First-principles data

We ran r2SCAN+rVV10 on Cr2SiOSe4 (P21) and found that its cell volume is 356.2 Å³ and its number of atoms in the cell is 16.
When scandium monosulfide (ScS) (P6$_{3}$/mmc) is calculated with r2SCAN meta-GGA, the cell volume (4 atoms) is 72.16 Å³.